rhombohedral CaCd2ZnSe4 (space group R3m) by HSE -> theoretical E_gap 1.77 eV
Cs2Li2PaTe4 (space group C2/m) by HSE -> theoretical E_gap 2.13 eV
pyroxmangite (MnSiO3) (space group P-1) by r2SCAN+U -> theoretical E_gap 3.22 eV
tetragonal FePa6Cl15 (space group I4/mmm) by r2SCAN+U+rVV10 -> theoretical E_gap 0.64 eV
HfZr3Co4 (space group Pmmm) by GGA-PBEsol -> theoretical E_gap 0.00 eV
orthorhombic Ca2PtZn (space group Amm2) by r²SCAN -> theoretical E_gap 0.00 eV
alpha′-gallium(III) sulfide (space group Cc) by TASK -> theoretical E_gap 3.20 eV; vs observed: band gap = 2.8 eV
LiFe3O4 (space group P-1) by HSE -> theoretical E_gap 1.37 eV